crystal	symmetry	theory	remark	formation energy per atom [eV/atom]
Ta6S	P-1	r2SCAN	-	-0.32
NiRuCo<sub>4</sub>	P-6m2	r2SCAN	-	0.09
Bi<sub>6</sub>ZnNa	R-3m	r2SCAN	-	-0.07
In<sub>2</sub>B<sub>2</sub>As<sub>3</sub>Bi	Fmm2	BEEF-vdW	doubtful: it includes the strain energy of another functional's geometry	0.33